Computed values

Ge4Sc2Ti3 [P2_1/c], face: (1 0 0), rich: Sc by r2SCAN => surface energy of the lowest termination of (100) at the Sc-rich limit 1.47 J/m², work function of the lowest termination of (100) at the Sc-rich limit 4.80 eV